First-principles data

| formula | symmetry | case | functional | remark | enthalpy of formation [eV/atom] |
|---|---|---|---|---|---|
| NbMoHf | #129 | - | MS2 | doubtful: it includes the strain energy of another functional's geometry | -0.05 |
| Heusler SnMnRh2 | #225 | - | r²SCAN, corrected for spin-orbit coupling | - | -0.59 |
| V2Ta3Si | #65 | - | DFT (PBEsol) | - | -0.17 |
| V2Ti2O7 | #1 | - | r²SCAN+U | - | -2.86 |
| Co2Ni7 | P-31m | - | r2SCAN meta-GGA | - | 0.00 |
| In3Tl2KF12 | #166 | - | r2SCAN meta-GGA | - | -2.66 |
| Sc3Mg4Si8O24 | #3 | - | r2SCAN meta-GGA | - | -3.12 |
| ScKO2 | #194 | - | SevenNet-l3i5 (machine-learned potential) | - | -2.77 |
| In3YBr6 | #14 | - | r²SCAN+rVV10 | - | -1.28 |
| Ni14FeTi | #123 | - | r2SCAN meta-GGA | - | -0.11 |
| Co3Mg2Ge | #194 | - | r2SCAN meta-GGA | - | -0.14 |
| IrNa2KCl6 | #146 | - | r²SCAN+rVV10 | - | -1.58 |
| Hf2Zr | P6/mmm | no spin | r2SCAN meta-GGA | - | 0.07 |
| TaFeNaSe3 | #11 | - | r2SCAN meta-GGA | - | -0.90 |
| SrPbTeO6 | P312 | - | MACE-MPA-0 (machine-learned potential) | - | -1.70 |
| ordered TiS0.5Te1.5 | #6 | sheet, 1 layer | SevenNet-l3i5 (machine-learned potential) | doubtful: it includes the strain energy of another functional's geometry | -0.88 |
| Rb3Ba2PaTe6 | C2/m | - | r²SCAN+rVV10 | - | -1.54 |
| IrCoLaP2 | #119 | - | r2SCAN meta-GGA | - | -1.01 |
| RuW6Ta | #123 | - | vdW-DF3-opt1 | - | 0.04 |
| Au12Ge | #204 | - | r2SCAN meta-GGA | - | 0.08 |
| Co7Mo2Nb4 | #160 | - | r2SCAN meta-GGA | doubtful: it includes the strain energy of another functional's geometry | -0.02 |
| VMn5O8 | #12 | - | r²SCAN+U | - | -2.15 |
| SnSiGe2 | Pmm2 | - | r2SCAN meta-GGA | - | 0.09 |
| NiPrGe | #194 | no spin | r2SCAN meta-GGA | - | -0.73 |
| TaAl2O5 | #2 | - | r2SCAN meta-GGA | - | -3.10 |
| Zn2Ir3Hf2 | #12 | - | r2SCAN meta-GGA | - | -0.72 |
| Ag3P | #221 | - | HSE06 hybrid DFT | - | 0.11 |
| ordered Hf0.25Zr0.75Zn | #123 | - | r2SCAN meta-GGA | - | -0.30 |
| ZnV2O6 | C2 | - | DFT (PBEsol) | doubtful: this method may have relaxed the cell to another structure than the given one | -2.19 |
| NF3 | #217 | - | r²SCAN+rVV10 | - | -0.56 |
| HfxTi1−xO2 (x = 0.875) | #14 | random alloy | r2SCAN meta-GGA | - | -3.73 |
| NiFe3Ge4 | #146 | - | r2SCAN meta-GGA | - | 0.05 |